AMSET without the carriers' screening of phonons (r2SCAN's bands fitted to HSE06's, with spin-orbit coupling) predicts that half-Heusler ZrPdPb (temperature: 900, bands: hse06, carriers: holes, doping: 19) has a polar optical phonon (POP) fraction of intrinsic hole scattering at 900 K of 84 %, a Fröhlich scattering rate for holes in the pristine material at 900 K of 38.2 per ps and a σ (p = 10¹⁹ cm⁻³, 900 K, AMSET) of 163 S/cm.
r2SCAN+rVV10 with HSE06 band edges predicts that P42/mnm NiF2(101) on P21212 As2SO6(001) has a band offset VBM(film) − VBM(substrate) of 0.0278 eV and a band offset CBM(film) − CBM(substrate) of 0.297 eV.
hybrid DFT (HSE06) predicts that Cd2MnTe3 [I-4m2, No. 119] has a theoretical E_g (direct) of 2.09 eV and a theoretical band-gap energy (incl. SOC) of 1.88 eV.
DFT (r2SCAN) gives Hf4IrCu3 [Pmmm, No. 47] a net magnetization of 0.0 μB/atom.